First-principles data

Crystal, Symmetry, Method, Electron effective mass [m₀]
rhombohedral MgSc2SnO6, #146, PBEsol, 0.54